Computed values

1. Ga3AlSb4 (P-43m), Sb vacancy, in the growth that favours it most: r²SCAN+rVV10 with HSE06 band edges (remark: further charges may be stable) formation energy with Fermi level at valence band top (charge -3) 4.60 eV
2. layered perovskite Sr2TiO4, Ti vacancy (V_Ti), in the growth environment that most promotes this defect: r²SCAN with HSE06 band edges formation energy with Fermi level at valence band top (charge -3) 8.79 eV, formation energy with Fermi level at valence band top (charge -4) 10.77 eV
3. Bi25GaO39 (P1, No. 1), Bi antisite on the Ga site (Bi_Ga), in the growth environment that most promotes this defect: r²SCAN with HSE06 band edges (remark: further charges may be stable) formation energy with Fermi level at valence band top (charge +2) -1.60 eV
4. ZnInGaO4 (R3m), As on Zn's site, in the growth that favours it most: r²SCAN with HSE06 band edges formation energy with Fermi level at valence band top (charge +3) -5.76 eV